Calculated properties

[PBEsol] Ni2AgCu2In (space group P-6m2, No. 187): cell volume V = 80.99 Å³, number of atoms in the cell = 6
[TM] WPd2 (space group I4/mmm, No. 139): cell volume V (6 atoms) = 89.86 Å³, volume per atom = 14.98 Å³
[SevenNet-0 (machine-learned potential)] BiNbO4 (space group C2/c): cell volume V (24 atoms) = 330.2 Å³
[r2SCAN] Pb3GeO8 (space group R-3, No. 148): cell volume V (hexagonal axes) = 421.3 Å³, number of atoms in the cell = 36
[HSEsol] Pb11GaSn4Te16 (space group Cm, No. 8): cell volume V (Z = 2) = 2061 Å³
[HSE06] Ta5Cr (space group P4/mmm): cell volume V (6 atoms) = 102.0 Å³, volume per atom = 17.00 Å³
[r²SCAN+SOC] BaRh3Cd2 (space group P6/mmm, No. 191): cell volume V (6 atoms) = 123.0 Å³
[r2SCAN] BaTi5O11 (space group P2_1/c, No. 14): cell volume V (68 atoms) = 806.5 Å³
[RPBE] YNi2B2C (space group I4/mmm, No. 139): cell volume V (Z = 2) = 133.9 Å³, volume per atom = 11.16 Å³
[PET-OMat-S (machine-learned potential)] Ag6SiCrO8 (space group R3, No. 146): cell volume V (hexagonal axes, 48 atoms) = 735.7 Å³, volume per atom = 15.33 Å³
[r2SCAN] La2W2Si2C (space group C2/m): cell volume V (Z = 2) = 272.9 Å³, volume per atom = 19.49 Å³
[r2SCAN] AgAuSe (space group P2_1/m, No. 11): cell volume V = 134.7 Å³, number of atoms in the cell = 6, volume per atom = 22.45 Å³
[rev-vdW-DF2] Ge2BiSbTe5 (space group R3m): cell volume V (hexagonal axes) = 845.2 Å³, number of formula units Z = 3
[rVV10] C10H14O4Pt (space group P-1, No. 2): cell volume V = 265.6 Å³, number of formula units Z = 1
[r²SCAN+U+rVV10] MnVO4 (space group C2/c): cell volume V (24 atoms) = 286.1 Å³, volume per atom = 11.92 Å³
[PBEsol] Cd4Ga2O7 (space group P63/mmc): cell volume V (Z = 2) = 356.2 Å³